Calculated properties

With HSE06, we obtain for half-Heusler YNiSb a computed Eg of 0.48 eV.

Calculations on pyrochlore Y2Hf2O7 (Fd-3m, No. 227) with HSE06 yield a computed Eg of 4.80 eV.

With HSE06, we obtain for tetragonal HfVZn (P4/nmm, No. 129) a computed Eg of 0.00 eV.

With MN15-L, we obtain for orthorhombic Cd2BeSeTe2 (Imm2, No. 44) a computed Eg of 1.38 eV.

With r²SCAN+D3(BJ)-ATM, we obtain for orthorhombic Rb3CuI2 (Immm, No. 71) (+0.5% (001) biaxial strain) a computed Eg of 2.65 eV.

Calculations on monoclinic CaB3O4(OH)3 (P21/c, No. 14) with HSE06 yield a computed Eg of 7.73 eV.

Calculations on a 2D form of Ge3TeSeS4 with r²SCAN yield a computed Eg of 0.43 eV.

With HSE06, we obtain for tetragonal LiCaNb2O6F (I-4m2, No. 119) a computed Eg of 3.41 eV.